Simulation summary

[HSE06 hybrid DFT] ZnTaO3F (P-1), antisite F on the O sublattice (F_O), 2i site at (0.21, 0.38, 0.9) (remark: further charges may be stable): ε(+/-) − Ev = 5.00 eV, Ec − ε(+/-) = 0.98 eV
[r2SCAN+rVV10 with HSE06 band edges] zincblende indium monoarsenide, As-site S (S_As) (remark: further charges may be stable): ε(+/0) − Ev = 0.42 eV, Ec − ε(+/0) = 0.00 eV
[r2SCAN+rVV10 with HSE06 band edges] hexagonal Rb3Sb (P63/mmc), Sr on Rb's site, site 2b at 0 0 0.25: ε(+/0) − Ev = 0.63 eV, Ec − ε(+/0) = 0.02 eV
[HSE06 hybrid DFT] Ag10Si3S11 (P-1), S-site Cl (Cl_S), 2i site at (0.47, 0.5, 0.16): ε(+/-) − Ev = 1.73 eV, Ec − ε(+/-) = 0.28 eV
[r2SCAN with HSE06 band edges] Sc2Mo3O12 (Pbcn), Cl on O's site, site 8d at 0.17 0.36 0.2 (remark: further charges may be stable): ε(+/0) − Ev = 3.92 eV, Ec − ε(+/0) = 1.23 eV
[r2SCAN+rVV10 with HSE06 band edges] ordered MgTe0.5Se0.5 (Cm), Te-site N (N_Te), on the 2a site, fractional coordinates 0.67, 0, 0.53 (remark: further charges may be stable): ε(0/-) − Ev = 0.59 eV, Ec − ε(0/-) = 2.42 eV
[HSE06 hybrid DFT] Cd3TeS2 (Fdd2), interstitial Te (Te_i): ε(2+/+) − Ev = 0.42 eV, Ec − ε(2+/+) = 1.26 eV
[HSE06 hybrid DFT] CuBS2 (I-42d), S vacancy (remark: further charges may be stable): ε(2+/0) − Ev = 0.84 eV, Ec − ε(2+/0) = 1.92 eV, ε(0/-) − Ev = 1.39 eV, Ec − ε(0/-) = 1.37 eV, ε(-/2-) − Ev = 2.23 eV, Ec − ε(-/2-) = 0.54 eV
[r2SCAN+rVV10 with HSE06 band edges] ZrSe3 (P21/m), Cl on Se's site, site 2e at 0.74 0.25 0.45 (remark: further charges may be stable): ε(+/0) − Ev = 1.00 eV, Ec − ε(+/0) = 0.04 eV
[r2SCAN with HSE06 band edges] α-strontium carbodiimide (Pnma), interstitial Cu atom (Cu_i): ε(2+/+) − Ev = 0.18 eV, Ec − ε(2+/+) = 4.66 eV, ε(+/0) − Ev = 3.57 eV, Ec − ε(+/0) = 1.26 eV, ε(0/-) − Ev = 3.80 eV, Ec − ε(0/-) = 1.03 eV
[r2SCAN meta-GGA] a-La0.2Al0.2O0.6, O-site F (F_O), site average (remark: the same calculation in HSE06 failed its lab check; a learned potential made the glass): ε(+/0) − Ev = 3.80 eV, ε(0/-) − Ev = 3.70 eV, ε(+/-) − Ev = 3.75 eV
[r2SCAN with HSE06 band edges] MgP2 (P4_32_12), Mg vacancy (V_Mg) (remark: further charges may be stable): ε(0/-) − Ev = 0.83 eV, Ec − ε(0/-) = 1.32 eV, ε(-/2-) − Ev = 1.30 eV, Ec − ε(-/2-) = 0.85 eV
[HSE06 hybrid DFT] Ti2Ru3As2 (R3m), As-site Ge (Ge_As), on the 3a site, fractional coordinates 0, 0, 0.25: ε(0/-) − Ev = 0.00 eV, Ec − ε(0/-) = 0.89 eV
[r2SCAN with HSE06 band edges] ZnSb2O6 (P42/mnm), Al on Zn's site (remark: further charges may be stable): ε(+/0) − Ev = 2.74 eV, Ec − ε(+/0) = 0.02 eV
[r2SCAN with HSE06 band edges] Bi3SbO7 (P-1), Sn on Bi's site, site 2i at 0.26 0.54 0.37: ε(+/-) − Ev = 1.58 eV, Ec − ε(+/-) = 1.94 eV
[HSE06 hybrid DFT] AgHg2AlS4 (I-42m), antisite Al on the Hg sublattice (Al_Hg): ε(+/0) − Ev = 1.57 eV, Ec − ε(+/0) = 0.00 eV